Task: estimate the r2SCAN result for ZnO2 in Pa-3.
Answer: volume per atom 10 Å^3/atom